Computed values

## InZn2Ni (No. 194), on the lattice of NiZn2Al
OFR2 results
near-Fermi-level density of states (DOS, window half-width ≈ 0.2 eV): 0.236 states/eV per atom

## phi-AgIn2 (I4/mcm), at 1 GPa
DFT (LDA) results
near-Fermi-level density of states (DOS, window half-width ≈ 0.2 eV): 0.399 states/eV per atom

## NbSeTe, 2D sheet, two layers, parallel, Se over Nb
r2SCAN+rVV10 results
near-Fermi-level density of states (DOS, window half-width ≈ 0.2 eV): 0.984 states/eV per atom

## RhMnCaP2 (No. 119)
DFT (LDA) results
near-Fermi-level density of states (DOS, window half-width ≈ 0.2 eV): 0.430 states/eV per atom

## NbTi2Te2 (No. 139)
rVV10 results
near-Fermi-level density of states (DOS, window half-width ≈ 0.2 eV): 0.618 states/eV per atom
shear modulus (VRH average): 30.22 GPa
Young's modulus (Voigt–Reuss–Hill average): 76.49 GPa
elastic modulus C11: 157.6 GPa
elastic modulus C12: 71.15 GPa
elastic modulus C13: 13.79 GPa

## Zn2AgPt (No. 225)
DFT (LDA) results
near-Fermi-level density of states (DOS, window half-width ≈ 0.2 eV): 0.303 states/eV per atom
Fermi velocity averaged over the Fermi surface: 11.01 10⁵ m/s

## Hf2CAl (No. 160)
DFT (r2SCAN) results
near-Fermi-level density of states (DOS, window half-width ≈ 0.2 eV): 0.275 states/eV per atom
Fermi velocity averaged over the Fermi surface: 5.679 10⁵ m/s
direction-averaged Drude plasma frequency: 3.949 eV
in-plane Drude plasma frequency: 4.747 eV
free-carrier plasma energy in the c direction: 1.312 eV
orientation-averaged ρλ product: 21.46 10⁻¹⁶ Ω m²

## AlZn2Y3Mg3 (No. 189)
HSEsol results
near-Fermi-level density of states (DOS, window half-width ≈ 0.2 eV): 0.384 states/eV per atom